Computed values

Task: estimate the r2SCAN result for InNbHfC (0001) (P-6m2, No. 187).
Answer: surface energy 1.80 J/m2

Q: What does Eliashberg theory (on r²SCAN's linear response, with PBEsol's spin-orbit correction) give for Os2Th4Br3 (P-3m1, No. 164)?
A: The Sommerfeld coefficient γ in r2SCAN, with any correction for spin-orbit coupling is 21.44 mJ/(mol K²), the superconducting temperature by anisotropic Eliashberg theory in r2SCAN, with any correction for spin-orbit coupling is 1.9 K, the electron-phonon coupling λ is 0.67, the superconducting temperature by isotropic Eliashberg theory is 1.6 K, the London penetration depth without defects in r2SCAN, with any correction for spin-orbit coupling is 114 nm and the coherence length without defects in r2SCAN, with any correction for spin-orbit coupling is 154 nm.

Task: estimate the r2SCAN result for RhGaCa2O5 (Cmc2_1, No. 36).
Answer: highest polar longitudinal frequency 700 cm-1

Task: estimate the r2SCAN result for CrPdAl2 (P4/mmm).
Answer: magnetic moment 0.00 μB/atom